crystal, space group, method, energy above competing phases [meV/atom]
CsIn5Te8, P2, r2SCAN+rVV10, 21
TlNbO2F2, Pc, r2SCAN+rVV10, -7